Calculated properties

amorphous Ge23As19Se58; r²SCAN with HSE06's shift (remark: a learned potential made the glass); n(1550 nm): 2.700
amorphous Te-Ge-Si-As (14 at.% Ge, 14 at.% Si and 8 at.% As, balance Te); r²SCAN with HSE06's shift (remark: a learned potential made the glass); n(1550 nm): 3.754
amorphous As5Se51S44; r²SCAN with HSE06's shift (remark: a learned potential made the glass); n(1550 nm): 2.436
amorphous Ge10Se62Te28; r²SCAN with HSE06's shift (remark: a learned potential made the glass); n(1550 nm): 3.215
amorphous Sb-Te-As (31 at.% Te and 13 at.% As, balance Sb); r²SCAN with HSE06's shift (remark: a learned potential made the glass); n(1550 nm): 5.959